HSE06 gives the Sc(Al)-Hᵢ associate in AlN a metastable transition level above valence band (+1/0) of 4.34 eV, a metastable transition level below conduction band (+1/0) of 1.26 eV, a metastable transition level above valence band (0/-1) of 2.07 eV and a metastable transition level below conduction band (0/-1) of 3.52 eV.

r2SCAN predicts that CaAl₄O₇ [Pmn2₁] has a hole mass (along c) of 3.3 m_e, a hole mass (along a) of 7.5 m_e and a hole mass (along b) of 11 m_e.

r2SCAN+U+rVV10 predicts that NiCl₂·2H₂O [C2/m] has a formation energy of -1.08 eV/atom. In the lab, it shows a formation enthalpy of -220.4 kcal/mol for NiCl2(H2O)2 (298.15 K).

r2SCAN+rVV10 predicts that MgGe₂Bi₂ [I4/mmm] has a density of 7.46 g/cm³, an energy above competing phases of 310 meV/atom, a cohesive energy of 2.80 eV/atom and a states at Fermi level of 0.42 per eV per atom.

r2SCAN+rVV10 gives Sr₂InBiAs [P2₁/m] a plasma frequency of 4.06 eV, a rms Fermi velocity of 10.3 ×10⁵ m/s, a resistivity times mean free path of 31.8 ×10⁻¹⁶ Ω m², a lowest plasma frequency of 0.65 eV, a highest plasma frequency of 5.32 eV and a resistivity times mean free path along best axis of 19.0 ×10⁻¹⁶ Ω m².

PBEsol gives Zr₈MnNi [C2/m] (2 + 2 superlattice) a theoretical band gap of 0.00 eV.

r2SCAN+rVV10 predicts that bcc Nb (110) with a fcc Rh (110) overlayer, fit 2 has a work of separation of 5.78 J/m², a shortest distance across of 2.55 Å and a contact potential of -0.156 eV.

r2SCAN predicts that ZnBeTe₂ [P4̄m2] has a shear modulus of 32 GPa and a Young's modulus of 81 GPa.

r2SCAN gives Mg₂FePt₉ [P4/mmm] a volume of 15.0 Å³/atom.

r2SCAN gives La₂Pt₃AuAs₄ [P4̄m2] an electrons per atom (filled shells, Au 5d) of 9.4, a band centre from the Fermi level (filled shells, Au 5d) of -5.29 eV, an electrons per atom (filled shells, As 4s) of 1.6, a band centre from the Fermi level (filled shells, As 4s) of -11.80 eV, an electrons per atom (filled shells, As 4p) of 3.5 and a band centre from the Fermi level (filled shells, As 4p) of -4.45 eV.

r2SCAN+rVV10 with HSE06 band edges gives the point defect Mn(In) in InAl₂As₃ [Cc] a transition level above valence band (0/-1) of 0.38 eV and a transition level below conduction band (0/-1) of 1.66 eV.

r2SCAN gives YSc₅S₆ [C2/m] an elastic constant (C46) of 34.5 GPa.

PBEsol gives the InGa₃AlP₅(100) surface [Imm2] (3.9 Å film) a surface electron affinity of 3.79 eV.

r2SCAN+rVV10 predicts that K₂LiPbBr₅ [Cmc2₁] has a band centre from the valence band top (filled shells, Br 4p) of -1.42 eV.

r2SCAN gives Ta₂Pt₉Zn [P4/mmm] a permittivity at 633 nm (ε1) of 16 and a permittivity at 633 nm (ε2) of 33.

r2SCAN gives Zr2PdZn2 [C2/m] a colour CIELAB (L*) of 79, a colour CIELAB (a*) of 1, a colour CIELAB (b*) of 4 and a colour CIELAB (C*) of 4.